Within r²SCAN, YMgAl in Imma is found to have an energy above hull of 45 meV/atom, a cohesive energy of 3.46 eV/atom, a states at Fermi level of 0.63 per eV per atom, an unenhanced Sommerfeld coefficient of 4.47 mJ/(mol K²) and a density of 3.42 g/cm³.
BiPd3 in I4/mmm, no. 139 was studied in r²SCAN, where its energy above hull equals 10 meV/atom, its cohesive energy equals 3.88 eV/atom, its states at Fermi level equals 0.36 per eV per atom, its unenhanced Sommerfeld coefficient equals 3.36 mJ/(mol K²), its density equals 12.68 g/cm³ and its formation energy with spin-orbit coupling equals -0.172 eV/atom.
IrCo3Si4 in R3 was studied in PET-OMAD-S (machine-learned potential), where its entropy at 298.15 K equals 184.80 J/(mol K).
La4AgSiN in Cmcm was studied in r²SCAN, where its energy above hull equals 54 meV/atom, its cohesive energy equals 4.74 eV/atom, its states at Fermi level equals 0.15 per eV per atom, its unenhanced Sommerfeld coefficient equals 2.45 mJ/(mol K²) and its density equals 6.02 g/cm³.
Pd5BiSb in P4/mmm was studied in r²SCAN, where its energy above hull equals 46 meV/atom, its cohesive energy equals 3.93 eV/atom, its states at Fermi level equals 0.69 per eV per atom, its unenhanced Sommerfeld coefficient equals 11.48 mJ/(mol K²), its density equals 11.3 g/cm³ and its formation energy with spin-orbit coupling equals -0.279 eV/atom.
Within PBEsol+DMFT, Al4NiCoRh2 in P4mm, no. 99 is found to have an electronic heat capacity coefficient γ of 15.368 mJ/(mol K²).
Rh3S4 in Fd-3m was studied in r²SCAN, where its energy above hull equals 72 meV/atom, its cohesive energy equals 4.57 eV/atom, its states at Fermi level equals 0.34 per eV per atom, its unenhanced Sommerfeld coefficient equals 5.60 mJ/(mol K²) and its density equals 6.15 g/cm³.
AlIn7Sb8 in F-43m, no. 216 was studied in r2SCAN+rVV10, where its isochoric heat capacity (50 K) equals 176 J/(mol K), its isochoric heat capacity (100 K) equals 296 J/(mol K), its isochoric heat capacity (200 K) equals 366 J/(mol K), its isochoric heat capacity (298 K) equals 384 J/(mol K), its isochoric heat capacity (600 K) equals 395 J/(mol K) and its isochoric heat capacity (1000 K) equals 398 J/(mol K).
Within r²SCAN, Ni12Y2As7 in P-6, no. 174 is found to have an energy above hull of 0.0 meV/atom, a cohesive energy of 4.56 eV/atom, a states at Fermi level of 0.51 per eV per atom, an unenhanced Sommerfeld coefficient of 25.4 mJ/(mol K²) and a density of 8.20 g/cm³.
Within r²SCAN, Ga5Pd in I4/mcm, no. 140 is found to have an energy above hull of 12 meV/atom, a cohesive energy of 3.27 eV/atom, a states at Fermi level of 0.20 per eV per atom, an unenhanced Sommerfeld coefficient of 2.76 mJ/(mol K²) and a density of 7.36 g/cm³.
Within r²SCAN, InAgMg2S4 in Cm, no. 8 is found to have a lowest optical phonon at the zone centre (negative if imaginary) of 29.37 cm⁻¹, a mean linear thermal expansion coefficient at 300 K of 3.352 10⁻⁶/K, a mean Grüneisen parameter at 300 K of 0.353, a heat capacity at constant pressure at 300 K of 180.32 J/(mol K) and an entropy at 298.15 K of 256.40 J/(mol K).
AgCo2 in I4/mcm, no. 140 was studied in PBEsol+DMFT, where its electronic heat capacity coefficient γ equals 147.30 mJ/(mol K²).